First-principles data

DFT (r2SCAN) run on CaMgZn in Pbcm finished: resistivity times mean free path along worst axis = 22.8 ×10⁻¹⁶ Ω m²